Calculated properties

compound; space group; method; result
Li₂CN₂; I4/mmm; r²SCAN; "conventional cell volume 116.4 Å³; number of formula units Z 2"
RbRu2As2; I4/mmm; r²SCAN; conventional cell volume (Z = 2) 228.2 Å³
ZnHgSeTe; P3m1; GGA-PBEsol; "conventional cell volume 113.5 Å³; number of atoms in the cell 4"
NbTaAs₄; P1; HSE06; "conventional cell volume 107.0 Å³; number of atoms in the cell 6"
Sn₂Zn₂Ba; P4/nmm; r2SCAN+rVV10; "conventional cell volume 251.3 Å³; number of atoms in the cell 10; volume per atom 25.13 Å³"
TlC₄F; P1; r2SCAN+rVV10; "conventional cell volume 251.5 Å³; number of formula units Z 3; volume per atom 13.97 Å³"
LiCo2S2O2; Cm; GGA-PBEsol; "conventional cell volume 326.8 Å³; number of formula units Z 4"
SnCN₂; P6₃/mmc; AM05; conventional cell volume (Z = 2) 132.7 Å³
La2In; P63/mmc; GGA-PBEsol; "conventional cell volume 185.7 Å³; number of formula units Z 2"
Bi₄As₂Se₃; P3̄m1; SevenNet-l3i5+D3(BJ) (machine-learned potential); conventional cell volume (Z = 1) 244.4 Å³
CdSnO2; P4/nmm; LDA; "conventional cell volume (8 atoms) 121.5 Å³; volume per atom 15.19 Å³"
VTiB₂P; R3m; r²SCAN; "conventional cell volume (hexagonal axes) 158.6 Å³; number of formula units Z 3; volume per atom 10.57 Å³"
SiSn; Pmm2; GFN1-xTB (tight binding); "conventional cell volume 216.7 Å³; number of atoms in the cell 8; volume per atom 27.09 Å³"
SrSn3O4; P-62c; r²SCAN; conventional cell volume (Z = 2) 290.9 Å³
gamma-WSr₃O₆; -; r²SCAN; "conventional cell volume 1720 Å³; number of atoms in the cell 120"
Y4Ga2Sn3Ge; Cm; GGA-PBEsol; "conventional cell volume 475.4 Å³; number of formula units Z 2; volume per atom 23.77 Å³"